| formula | symmetry | case | theory | result |
|---|---|---|---|---|
| intermetallic LaCuGa6 | P4/mmm, #123 | - | GGA-PBEsol | lowest optical phonon at the zone centre (negative if imaginary) 47.31 cm⁻¹; resistivity from phonons at 300 K (in the basal plane) 14.15 μΩ cm; resistivity from phonons at 300 K (along c) 26.98 μΩ cm; electron-phonon coupling constant λ 0.302; electrons' mean free path at 300 K 13.37 nm |
| intermetallic TiNiIn5 | P4/mmm, #123 | - | GGA-PBEsol | lowest optical phonon at the zone centre (negative if imaginary) 74.75 cm⁻¹ |
| yttrium gallium oxide YGaO3 | R-3c, #167 | - | HISS | lowest optical phonon at the zone centre (negative if imaginary) -114.5 cm⁻¹ |
| intermetallic Y4FeRuNi2 | I4/mmm, #139 | (110) biaxial strain, ε = -2.25% | GGA-PBEsol | lowest optical phonon at the zone centre (negative if imaginary) 85.75 cm⁻¹ |
| COS | R3m, #160 | - | PBEsol+D3 | lowest optical phonon at the zone centre (negative if imaginary) 136.1 cm⁻¹ |
| zinc molybdenum oxide ZnMoO4 | I4_1/a, #88 | under 8 GPa | GGA-PBEsol | lowest optical phonon at the zone centre (negative if imaginary) -63.93 cm⁻¹ |
| molybdenum titanium selenide Mo2TiSe6 | C2/m, #12 | - | rVV10 | lowest optical phonon at the zone centre (negative if imaginary) -33.13 cm⁻¹ |
| stannite Cu2ZnGeSe4 | I-42m | - | PET-MAD-S 1.6 (machine-learned potential) | lowest optical phonon at the zone centre (negative if imaginary) 62.74 cm⁻¹ |
| intermetallic NbRh3Al2 | P4/mmm, #123 | keeping the NbRh3Ga2 lattice | SevenNet-0 (machine-learned potential) | lowest optical phonon at the zone centre (negative if imaginary) 66.21 cm⁻¹ |
| intermetallic FeRh2In | P4/mmm, #123 | - | HSE | lowest optical phonon at the zone centre (negative if imaginary) 132.2 cm⁻¹ |
| intermetallic ScZrRuFe | F-43m, #216 | (001) biaxial strain, ε = -2.25% | GGA-PBEsol | lowest optical phonon at the zone centre (negative if imaginary) 178.7 cm⁻¹ |
| cadmium magnesium telluride Cd3Mg2Te5 | I-4m2, #119 | - | r²SCAN | lowest optical phonon at the zone centre (negative if imaginary) 30.28 cm⁻¹; mean lattice thermal conductivity at 300 K 4.611 W/(m K); lattice thermal conductivity across the c axis at 300 K 5.208 W/(m K); mean lattice thermal conductivity at 300 K with a single isotope of each element 4.705 W/(m K) |